Formula & Symmetry & System & Theory & Remark & Result \\
\hline
ScGa2Al3 & P4/mmm & - & r²SCAN & - & density 4.40 g/cm³; energy above competing phases 25 meV/atom; cohesive energy 3.73 eV/atom; states at Fermi level 0.45 per eV per atom \\
LuYO2Cl2 & P4mm & - & at 0 K, r2SCAN & - & largest clamped Pockels coefficient r 0.17 pm/V; clamped n³r in the best direction 1.3 pm/V; largest clamped n³r over the permittivity along the field 0.12 pm/V \\
VMoAs2 & P63/mmc & - & r²SCAN & - & bulk modulus 128 GPa \\
CaOsB & P4/nmm & wavelength: 1000, thickness: 10 & r2SCAN, for the best-conducting or the mean polarisation & above a zero of ε1 at 1.93 eV that is too damped to count & energy of the lowest plasmon for the best-conducting or the mean polarisation 11.91 eV \\